Within SG4, orthorhombic ordered Sr2Al1.5Ga1.5 [Amm2] (remark: doubtful: the cell and its end members may not have kept one structure) is found to have an energy of mixing from Sr2Ga3 and Sr2Al3 in the Cmcm structure of 0.142 meV/atom.